Computed values

compound, system, method, remark, emission width at 300 K (electron capture at charge +1) [eV]
kyanite (Al2SiO5), "v_O center, on the 2i (0.44, 0.72, 0.94) site", DD-RSH-CAM, further charges may be stable, 0.96